Simulation summary

[r²SCAN+rVV10] Zr4AsTe5 [C2/m, No. 12]: conventional cell volume (Z = 2) = 544.6 Å³
[r2SCAN meta-GGA] Na2LiAu3C6 [R32]: conventional cell volume (hexagonal axes, 36 atoms) = 696.1 Å³